Within PBE+U, the calcium cobalt tin oxide Ca<sub>2</sub>CoSn<sub>2</sub>O<sub>7</sub> [P-42<sub>1</sub>m, No. 113] is found to have a magnetic moment per formula unit of 0.00 μB.
Within r2SCAN meta-GGA, intermetallic TiMn<sub>4</sub>Sn [F-43m, No. 216] is found to have a total magnetic moment of 0.00 μB/formula unit.
the barium manganese ruthenium oxide Ba<sub>10</sub>MnRu<sub>4</sub>O<sub>20</sub> [I4/mmm, No. 139] was studied in r2SCAN+U, where its total magnetic moment equals 12.05 μB/formula unit.
the copper gallium germanide Cu<sub>14</sub>GaGe [Amm2, No. 38] was studied in r2SCAN meta-GGA, where its net magnetic moment per formula unit equals 0.00 μB.
Within r2SCAN meta-GGA, Hf2ZrTiH4 [Cmmm] is found to have a net moment of 0.00 μB per formula unit.
Within r2SCAN meta-GGA, the hafnium beryllium silicide Hf<sub>2</sub>BeSi [P2<sub>1</sub>/m, No. 11] is found to have a net moment of 0.00 μB per formula unit.
the bismuth tungsten oxide Bi<sub>2</sub>W<sub>3</sub>O<sub>12</sub> [P6<sub>3</sub>, No. 173] was studied in r2SCAN+U+rVV10, where its net moment equals 0.00 μB per formula unit.
the lanthanum nickel nitride La<sub>3</sub>NiN [Pnma, No. 62] was studied in DFT (PBEsol), where its net moment equals 0.00 μB per formula unit.